Q: What does r²SCAN+rVV10 give for the potassium platinum selenide KPt2Se3 (R-3m)?
A: The theoretical E_gap is 1.0 eV.

Q: What does r²SCAN give for the (10-11) facet of silver vanadium fluoride Ag6VF12 (R-3) (outermost layer AgF2, subsurface Ag, from the bulk band edges)?
A: The surface electron affinity is 6.2 eV.

Q: What does r²SCAN give for Zr3Fe4Ge2Si2 (Immm)?
A: The net magnetization is 0.0 μ_B/atom.

Q: What does PBE0 give for Mg on Si's site next to interstitial F in alpha-quartz SiO2 (P3221) (remark: Mg_Si–F_i(+2) can rearrange into a lower defect; the host may rearrange around Mg_Si–F_i(+2); Mg_Si–F_i(+1) can rearrange into a lower defect; the host may rearrange around Mg_Si–F_i(+1); Mg_Si–F_i can rearrange into a lower defect)?
A: The transition level ε(2+/+) measured from the VBM is 0.88 eV.

Q: What does PBEsol give for the (10-10) facet of Ta-Ru compound TaRu5 (P-62m) (16.4 Å thick film)?
A: The γ_surf is 3.3 J/m².

Task: estimate the r²SCAN result for the (110) facet of Mn-Rh-Ir compound Mn2RhIr (Cmmm).
Answer: γ_surf 2.2 J/m²

Task: estimate the r²SCAN result for the Zr-Rh-In compound Zr5Rh6In (Immm).
Answer: unscreened free-carrier plasma energy ħω_p 3.16 eV, minimum Drude plasma frequency over polarization directions 2.48 eV, lowest plasmon energy ħω_pl 12.14 eV, solar energy absorption of an opaque layer 44 %, luminous transmittance of a 10 nm thick film 32 % and bandwidth of hyperbolic dispersion 0.00 eV

Task: estimate the r²SCAN+rVV10 with dielectric-dependent hybrid r²SCAN band edges result for I-42d CdSnP2(110) on F-43m BeTe(110) (remark: not checked against measurements).
Answer: hole barrier from CdSnP2 into BeTe 0.01 eV and electron barrier from BeTe into CdSnP2 -1.43 eV